Computed values

r2SCAN+rVV10 predicts that C₁₂H₁₄Br₂N₂Zn (space group C2/c, monoclinic) has an electron effective mass along [010] of 1.6 m_0, an electron effective mass in a direction tilted 18 degrees from the c axis of 6.7 m_0 and an electron effective mass m* along a direction tilted 18° from the reciprocal axis a* of 12 m_0.
r²SCAN gives Sr₂LuNbO₆ (space group P2₁/c, monoclinic) a clamped-ion dielectric permittivity ε(∞) of 4.33, an ε_ionic of 27.2, a refractive index n of 2.08, a birefringence of 0.009, an optical reflectivity at photon energies below E_g of 0.123 and an electronic contribution to the polarizability of 17.3 Å³ per formula unit.
HSE gives Ba₆Sn₂N (space group P2₁/c, monoclinic) a calculated min. direct gap of 0.42 eV and a calculated E_gap with SO coupling of 0.36 eV.
r2SCAN+U predicts that monoclinic NiWO₄ has an average net Bader charge per Ni atom of 1.43 e, an average net Bader charge per W atom of 3.18 e and an average net Bader charge per O atom of -1.15 e.